Simulation summary

Crystal; Symmetry; Method; Remark; Result
InRuF6; C2/m; r²SCAN+rVV10; -; magnetic moment 0.00 μB per formula unit
La5GaSn2; I4/mcm; r²SCAN; -; magnetic moment 2.70 μB per formula unit
ErBi3O6; R-3; r²SCAN; 4f moments left out; total magnetic moment 0.00 μB/formula unit
Cu3Cr3Te8; R-3m; r²SCAN; -; net magnetic moment 0.00 μB/formula unit
Zr4NbHgCdTlB8; P31m; r²SCAN; -; magnetic moment 0.00 μB/formula unit
silver tetrafluoroaurate (AgAuF4); C2/m; r²SCAN; -; magnetic moment 0.00 μB/formula unit
potassium cobalt trifluoride (KCoF3); P4/mmm; MS2; -; total spin moment per formula unit 0.00 μB
Y4NbV3Si4; I-42m; AM05; -; net magnetic moment 0.00 μB per formula unit
Ge2Ru2O9; Cm; r²SCAN+rVV10; -; net magnetic moment 0.00 μB per formula unit
Ba6Ni2O9; I4/m; r²SCAN+U; -; net moment per formula unit 0.00 μB
CrAm6Si2S14; P3; r²SCAN; -; magnetic moment 34.00 μB per formula unit
C12H44Cl2MnN8O10; P-1; r²SCAN+U+rVV10; -; net moment 5.00 μB/formula unit